formula & symmetry & theory & imaginary dielectric function ε$_2$ (interband only) at 3 eV & imaginary dielectric function ε$_2$ (interband only) at 5 eV \\
\hline
BiSc$_4$As$_2$ & Cmcm, No. 63 & DFT-r2SCAN & 13 & 8.1 \\